Simulation summary

With HSE06 with spin–orbit coupling, we obtain for holes in Bi2Ge3Te6 (R-3m) a Seebeck coefficient at 300 K (doping 1e+18 per cm³) of 409 μV/K, a Seebeck coefficient at 300 K (doping 1e+19 per cm³) of 278 μV/K and a Seebeck coefficient at 300 K (doping 1e+20 per cm³) of 171 μV/K.

With r²SCAN with spin–orbit coupling, we obtain for valence-band holes in K2Cd2O3 (P2_1/c) (remark: The undoped crystal's own electrons and holes change the coefficient by 10 μV/K or more up to 10¹⁸ per cm³ at 900 K, and the second set's often at heavier doping and lower temperature too. Those values hang on the gap, and on giving electrons and holes the same relaxation time. r2SCAN usually makes a gap too narrow. HSE06 gives these bands a gap of 1.93 eV) a Seebeck coefficient at 300 K (doping 1e+18 per cm³) of 582 μV/K, a Seebeck coefficient at 300 K (doping 1e+19 per cm³) of 388 μV/K, a Seebeck coefficient at 300 K (doping 1e+20 per cm³) of 218 μV/K and a Seebeck coefficient at 300 K (doping 1e+21 per cm³) of 95 μV/K.

Calculations on valence-band holes in C10H10LiNO3 (C2) with HSE06 with spin–orbit coupling (remark: The holes are so heavy that they may hop rather than move in bands, which the calculation assumes) yield a Seebeck coefficient at 300 K (doping 1e+18 per cm³) of 663 μV/K, a Seebeck coefficient at 300 K (doping 1e+19 per cm³) of 465 μV/K, a Seebeck coefficient at 300 K (doping 1e+20 per cm³) of 269 μV/K and a Seebeck coefficient at 300 K (doping 1e+21 per cm³) of 81 μV/K.

Calculations on free carriers (electrons) in Mg2CdZnSe4 (I-42m) with HSE06 with spin–orbit coupling yield a Seebeck coefficient at 300 K (doping 1e+18 per cm³) of -269 μV/K, a Seebeck coefficient at 300 K (doping 1e+19 per cm³) of -104 μV/K and a Seebeck coefficient at 300 K (doping 1e+20 per cm³) of -27 μV/K.

With r²SCAN with spin–orbit coupling, we obtain for valence-band holes in BaAl2Si2 (Cmcm) (remark: The undoped crystal's own electrons and holes change the coefficient by 10 μV/K or more up to 10²¹ per cm³ at 300 K, up to 10²¹ at 600 K and up to 10²¹ at 900 K, and the second set's often at heavier doping and lower temperature too. Those values, of which some even have their sign reversed, hang on the overlap, and on giving electrons and holes the same relaxation time. r2SCAN can close a real gap) a Seebeck coefficient at 300 K (doping 1e+20 per cm³) of -5 μV/K.

Calculations on holes in CdCN2 (R-3m) with r²SCAN with spin–orbit coupling yield a Seebeck coefficient at 300 K (doping 1e+18 per cm³) of 714 μV/K, a Seebeck coefficient at 300 K (doping 1e+19 per cm³) of 516 μV/K, a Seebeck coefficient at 300 K (doping 1e+20 per cm³) of 319 μV/K and a Seebeck coefficient at 300 K (doping 1e+21 per cm³) of 131 μV/K.

Calculations on electrons in ZnInGaTeS3 (P1) with r²SCAN with spin–orbit coupling yield a Seebeck coefficient at 300 K (doping 1e+18 per cm³) of -304 μV/K, a Seebeck coefficient at 300 K (doping 1e+19 per cm³) of -128 μV/K and a Seebeck coefficient at 300 K (doping 1e+20 per cm³) of -47 μV/K.

With HSE06 with spin–orbit coupling, we obtain for free carriers (electrons) in CuInZrS3 (Cmcm) a Seebeck coefficient at 300 K (doping 1e+18 per cm³) of -583 μV/K, a Seebeck coefficient at 300 K (doping 1e+19 per cm³) of -388 μV/K, a Seebeck coefficient at 300 K (doping 1e+20 per cm³) of -211 μV/K and a Seebeck coefficient at 300 K (doping 1e+21 per cm³) of -55 μV/K.

Calculations on electrons in β-Ga2O3 (C2/m) with HSE06 with spin–orbit coupling yield a Seebeck coefficient at 300 K (doping 1e+18 per cm³) of -328 μV/K, a Seebeck coefficient at 300 K (doping 1e+19 per cm³) of -147 μV/K and a Seebeck coefficient at 300 K (doping 1e+20 per cm³) of -39 μV/K.

Calculations on holes in LuGaO3 (P63/mmc) with r²SCAN with spin–orbit coupling yield a Seebeck coefficient at 300 K (doping 1e+18 per cm³) of 601 μV/K, a Seebeck coefficient at 300 K (doping 1e+19 per cm³) of 404 μV/K, a Seebeck coefficient at 300 K (doping 1e+20 per cm³) of 214 μV/K and a Seebeck coefficient at 300 K (doping 1e+21 per cm³) of 66 μV/K.

Calculations on free carriers (electrons) in double perovskite Sr2InTaO6 with HSE06 with spin–orbit coupling yield a Seebeck coefficient at 300 K (doping 1e+18 per cm³) of -506 μV/K, a Seebeck coefficient at 300 K (doping 1e+19 per cm³) of -314 μV/K, a Seebeck coefficient at 300 K (doping 1e+20 per cm³) of -150 μV/K and a Seebeck coefficient at 300 K (doping 1e+21 per cm³) of -48 μV/K.

Calculations on valence-band holes in GaBF4 (Pnma) with HSE06 with spin–orbit coupling (remark: The holes are so heavy that they may hop rather than move in bands, which the calculation assumes) yield a Seebeck coefficient at 300 K (doping 1e+18 per cm³) of 782 μV/K, a Seebeck coefficient at 300 K (doping 1e+19 per cm³) of 584 μV/K, a Seebeck coefficient at 300 K (doping 1e+20 per cm³) of 386 μV/K and a Seebeck coefficient at 300 K (doping 1e+21 per cm³) of 188 μV/K.

Calculations on electrons in Y4O4S3 (Amm2) with HSE06 with spin–orbit coupling yield a Seebeck coefficient at 300 K (doping 1e+18 per cm³) of -488 μV/K, a Seebeck coefficient at 300 K (doping 1e+19 per cm³) of -295 μV/K, a Seebeck coefficient at 300 K (doping 1e+20 per cm³) of -134 μV/K and a Seebeck coefficient at 300 K (doping 1e+21 per cm³) of -34 μV/K.

With HSE06 with spin–orbit coupling, we obtain for valence-band holes in AsPO5 (P2_12_12_1) (remark: The holes are so heavy that they may hop rather than move in bands, which the calculation assumes) a Seebeck coefficient at 300 K (doping 1e+18 per cm³) of 768 μV/K, a Seebeck coefficient at 300 K (doping 1e+19 per cm³) of 569 μV/K, a Seebeck coefficient at 300 K (doping 1e+20 per cm³) of 371 μV/K and a Seebeck coefficient at 300 K (doping 1e+21 per cm³) of 170 μV/K.

Calculations on free carriers (electrons) in ScIn(BO3)2 (R-3) with r²SCAN with spin–orbit coupling yield a Seebeck coefficient at 300 K (doping 1e+18 per cm³) of -459 μV/K, a Seebeck coefficient at 300 K (doping 1e+19 per cm³) of -267 μV/K, a Seebeck coefficient at 300 K (doping 1e+20 per cm³) of -129 μV/K and a Seebeck coefficient at 300 K (doping 1e+21 per cm³) of -96 μV/K.

With HSE06 with spin–orbit coupling, we obtain for valence-band holes in kurgantaite SrCaB5O9Cl·H2O a Seebeck coefficient at 300 K (doping 1e+18 per cm³) of 702 μV/K, a Seebeck coefficient at 300 K (doping 1e+19 per cm³) of 504 μV/K, a Seebeck coefficient at 300 K (doping 1e+20 per cm³) of 307 μV/K and a Seebeck coefficient at 300 K (doping 1e+21 per cm³) of 120 μV/K.

Calculations on free carriers (electrons) in monoclinic Ca2Nb2O7 with r²SCAN with spin–orbit coupling yield a Seebeck coefficient at 300 K (doping 1e+18 per cm³) of -570 μV/K, a Seebeck coefficient at 300 K (doping 1e+19 per cm³) of -373 μV/K, a Seebeck coefficient at 300 K (doping 1e+20 per cm³) of -183 μV/K and a Seebeck coefficient at 300 K (doping 1e+21 per cm³) of -72 μV/K.

With r²SCAN with spin–orbit coupling, we obtain for valence-band holes in Cu2Ga2TeSe3 (C2) (remark: The undoped crystal's own electrons and holes change the coefficient by 10 μV/K or more up to 10¹⁸ per cm³ at 600 K and up to 10¹⁹ at 900 K, and the second set's often at heavier doping and lower temperature too. Those values, of which some even have their sign reversed, hang on the gap, and on giving electrons and holes the same relaxation time. r2SCAN usually makes a gap too narrow. HSE06 gives these bands a gap of 1.22 eV) a Seebeck coefficient at 300 K (doping 1e+18 per cm³) of 458 μV/K, a Seebeck coefficient at 300 K (doping 1e+19 per cm³) of 274 μV/K, a Seebeck coefficient at 300 K (doping 1e+20 per cm³) of 133 μV/K and a Seebeck coefficient at 300 K (doping 1e+21 per cm³) of 59 μV/K.

Calculations on free carriers (electrons) in Ba2MgO3 (C2/c) with HSE06 with spin–orbit coupling yield a Seebeck coefficient at 300 K (doping 1e+18 per cm³) of -614 μV/K, a Seebeck coefficient at 300 K (doping 1e+19 per cm³) of -416 μV/K, a Seebeck coefficient at 300 K (doping 1e+20 per cm³) of -223 μV/K and a Seebeck coefficient at 300 K (doping 1e+21 per cm³) of -62 μV/K.

With r²SCAN with spin–orbit coupling, we obtain for holes in Tl2TiF6 (P-3m1) a Seebeck coefficient at 300 K (doping 1e+18 per cm³) of 716 μV/K, a Seebeck coefficient at 300 K (doping 1e+19 per cm³) of 518 μV/K, a Seebeck coefficient at 300 K (doping 1e+20 per cm³) of 324 μV/K and a Seebeck coefficient at 300 K (doping 1e+21 per cm³) of 151 μV/K.

With HSE06 with spin–orbit coupling, we obtain for valence-band holes in Sr2ZnAs2 (Cmc2_1) a Seebeck coefficient at 300 K (doping 1e+18 per cm³) of 399 μV/K, a Seebeck coefficient at 300 K (doping 1e+19 per cm³) of 214 μV/K, a Seebeck coefficient at 300 K (doping 1e+20 per cm³) of 91 μV/K and a Seebeck coefficient at 300 K (doping 1e+21 per cm³) of 32 μV/K.

Calculations on holes in LaY3(BO3)4 (R32) with r²SCAN with spin–orbit coupling yield a Seebeck coefficient at 300 K (doping 1e+18 per cm³) of 584 μV/K, a Seebeck coefficient at 300 K (doping 1e+19 per cm³) of 387 μV/K, a Seebeck coefficient at 300 K (doping 1e+20 per cm³) of 200 μV/K and a Seebeck coefficient at 300 K (doping 1e+21 per cm³) of 74 μV/K.

With HSE06 with spin–orbit coupling, we obtain for free carriers (electrons) in α-CdCrO4 a Seebeck coefficient at 300 K (doping 1e+18 per cm³) of -651 μV/K, a Seebeck coefficient at 300 K (doping 1e+19 per cm³) of -453 μV/K, a Seebeck coefficient at 300 K (doping 1e+20 per cm³) of -259 μV/K and a Seebeck coefficient at 300 K (doping 1e+21 per cm³) of -106 μV/K.

With HSE06 with spin–orbit coupling, we obtain for electrons in CuScHfSe4 (Imma) a Seebeck coefficient at 300 K (doping 1e+18 per cm³) of -325 μV/K, a Seebeck coefficient at 300 K (doping 1e+19 per cm³) of -147 μV/K and a Seebeck coefficient at 300 K (doping 1e+20 per cm³) of -45 μV/K.